Calculated properties

formula	space group	case	functional	remark	result	observed
CsSnSe3	P-1	negative charge carriers (e⁻)	r2SCAN with spin–orbit coupling	-	Seebeck coefficient at 900 K (doping 1e+18 per cm³) -626 μV/K; Seebeck coefficient at 900 K (doping 1e+19 per cm³) -429 μV/K; Seebeck coefficient at 900 K (doping 1e+20 per cm³) -241 μV/K; Seebeck coefficient at 900 K (doping 1e+21 per cm³) -93 μV/K	-
orthorhombic La3TaO7(110) on top of orthorhombic AgCuS(100)	-	-	r2SCAN+rVV10 with HSE06 band edges	-	valence offset (film less substrate) -1.52 eV; conduction offset (film less substrate) 2.28 eV	-
Zr3Ni2In3	P-62m	-	r2SCAN meta-GGA	-	electrons per atom (filled shells, In 5p) 2.3; band centre from the Fermi level (filled shells, In 5p) -2.92 eV	-
Sc5HfN4	C2/m	-	r2SCAN meta-GGA	-	states at Fermi level with spin-orbit coupling 0.33 per eV per atom; cohesive energy with spin-orbit coupling 6.23 eV/atom	-
TiCr2	Fd-3m	-1.5% biaxial strain in the (001) plane	revTPSS	-	calculated band gap 0.00 eV	-
ZrVO4F	C2/m	-	r2SCAN meta-GGA	-	electron effective mass 1.70 m_e	-
V3Ru7	Immm	-	r2SCAN meta-GGA	-	states at the Fermi level 0.85 per eV per atom	-
CaTiO3/LaAlO3, pseudomorphic on LSAT(001)	-	-	a dielectric-dependent hybrid with spin–orbit coupling	-	hole barrier from the first layer into the second 0.091 eV; calculated first layer's gap 3.886 eV; calculated second layer's gap 5.449 eV	-
Li3ZnSc8Ni4	I4/mmm	-	GGA-PBEsol	-	volume 17.4 Å³/atom	-
YSc3Rh	Pmmn	-	r2SCAN meta-GGA	-	electrons per atom (filled shells, Y 4d) 2.3; band centre from the Fermi level (filled shells, Y 4d) -1.23 eV; electrons per atom (filled shells, Sc 3d) 1.8; band centre from the Fermi level (filled shells, Sc 3d) -1.30 eV; electrons per atom (filled shells, Rh 4d) 8.4; band centre from the Fermi level (filled shells, Rh 4d) -2.86 eV	-
NiPd2Pt	P4/mmm	-	r2SCAN meta-GGA	-	states at Fermi level with spin-orbit coupling 1.28 per eV per atom	-
AgInTeSe	Cc	-	r2SCAN with spin–orbit coupling	The undoped crystal's own electrons and holes change the coefficient by 10 μV/K or more up to 10¹⁸ per cm³ at 600 K and up to 10¹⁹ at 900 K, and the second set's often at heavier doping and lower temperature too. Those values, of which some even have their sign reversed, hang on the gap, and on giving electrons and holes the same relaxation time. r2SCAN usually makes a gap too narrow. HSE06 gives these bands a gap of 0.81 eV	undoped conductivity over relaxation time (best conducting, 300 K) 0.00063 ×10¹⁸ per Ω m s; undoped conductivity over relaxation time (best conducting, 600 K) 0.075 ×10¹⁸ per Ω m s; undoped conductivity over relaxation time (best conducting, 900 K) 0.46 ×10¹⁸ per Ω m s; undoped conductivity over relaxation time (second, 300 K) 0.00048 ×10¹⁸ per Ω m s; undoped conductivity over relaxation time (second, 600 K) 0.062 ×10¹⁸ per Ω m s; undoped conductivity over relaxation time (second, 900 K) 0.40 ×10¹⁸ per Ω m s	-
C14H12O8S4	P-1	+1.2% uniaxial deformation along [100]	rVV10	-	calculated smallest direct gap 0.770 eV	-
Ti7Sn3O20	Cmmm	free holes	r2SCAN with spin–orbit coupling	-	Seebeck coefficient at 300 K (doping 1e+18 per cm³) 563 μV/K; Seebeck coefficient at 300 K (doping 1e+19 per cm³) 366 μV/K; Seebeck coefficient at 300 K (doping 1e+20 per cm³) 178 μV/K; Seebeck coefficient at 300 K (doping 1e+21 per cm³) 57 μV/K	-
Ti2Cu3	P4/nmm	-	r2SCAN meta-GGA	-	largest atomic moment 0.43 μB; magnetisation 0.00 T; size of the spin polarisation at Fermi level 0.00 %; lead of parallel spins over the best other order -7 meV per magnetic atom	-
Fr4CuSi2O7	P-1	-	r2SCAN meta-GGA	-	sizes of spin moments (with spin-orbit coupling, Cu) 0.61 μB	-
LiSnS2	R-3m	-	r2SCAN meta-GGA	-	daylight through a 10 nm film 72 %; width of hyperbolic range 0.04 eV; mean interband ε2 from 800 to 2500 nm 0.00	-
Fe2CoPtNi2	P4mm	-	PET-OMat-S (machine-learned potential)	-	lowest optical phonon at the zone centre (negative if imaginary) 75.27 cm⁻¹	-
SmIr2P2	P4/nmm	-	r2SCAN meta-GGA	-	states at Fermi level with spin-orbit coupling 0.34 per eV per atom	-
Sc3NiAu2	P4/mmm	Cu substituting for Au, 1 in 8	BEEF-vdW	-	density of states within about 0.4 eV of the Fermi level 0.841 states/eV per atom	-
LaMg	Imma	-	HSE06 hybrid DFT	-	calculated band gap 0.00 eV	LaMg (Pm-3m): band gap = 0 eV (a metal, no gap)
Mg4Ir2Au	I4/mmm	-	r2SCAN meta-GGA	metallic, and in good metals electrons carry most of the heat	bulk over shear modulus 2.62; longitudinal sound speed 4.19 km/s; transverse sound speed 2.10 km/s; mean sound speed 2.36 km/s; Debye temperature 271 K; minimum lattice thermal conductivity 0.69 W/(m K)	-
(001) Tl2ZnF4 surface	I4/mmm	film 13.8 angstroms in thickness	GGA-PBEsol	-	surface electron affinity 2.31 eV	-
MgZn4SSe4	R3m	at 4.5 GPa	GGA-PBEsol	-	lowest optical phonon at the zone centre (negative if imaginary) 27.70 cm⁻¹; mean electronic relative permittivity 6.525; long-wavelength refractive index (mean over directions) 2.554; birefringence (extraordinary less ordinary index) -0.030	-